DFT results

Crystal & Space group & Method & Remark & Result \\
\hline
MgIn$_3$ & I4/mmm & PBE+D3(BJ) & - & unit cell volume 192.3 Å³; number of formula units Z 2 \\
AuTi2As3 & P-4m2 & OFR2 & - & unit cell volume (Z = 1) 102.5 Å³; volume per atom 17.09 Å³ \\
ZnBeTe2 & Pmc21 & r2SCAN+rVV10 & - & cell volume (8 atoms) 201.3 Å³; volume per atom 25.16 Å³ \\
Rb2TlGaCl6 & P4/mmm & PET-OMat-S (machine-learned potential) & - & unit-cell volume (Z = 1) 315.3 Å³ \\
zinc-blende gallium monoarsenide & - & RPBE & - & cell volume V 200.5 Å³; number of formula units Z 4 \\
Mg$_3$Cd$_2$HgSe$_6$ & P3m1 & DFT-r2SCAN & - & unit cell volume 332.1 Å³; number of formula units Z 1; volume per atom 27.68 Å³ \\
Cu$_2$HgSnSeSTe$_2$ & P1 & DFT-PBEsol & - & cell volume 206.0 Å³; number of formula units Z 1 \\
SrGaAlS$_4$ & P4/nbm & PET-OMAD-S (machine-learned potential) & - & unit-cell volume 320.5 Å³; number of formula units Z 2 \\
BaSc$_4$Ru$_2$Pb & Cmcm & r2SCAN+rVV10 & - & unit cell volume (32 atoms) 758.7 Å³ \\
Be$_2$Ge$_2$P$_3$Sb & C2 & DFT-PBEsol & - & conventional cell volume 303.1 Å³; number of formula units Z 2 \\
Nb$_2$Ti$_2$GeSi & P4mm & DFT-HSE06 & - & volume of the conventional unit cell 95.14 Å³; number of formula units Z 1 \\
Fe$_6$GaGe & P4/mmm & DFT-HSE06 & doubtful: it relaxed to a cell whose proportions differ from the given one's by over 8% & cell volume (Z = 1) 104.4 Å³; volume per atom 13.05 Å³ \\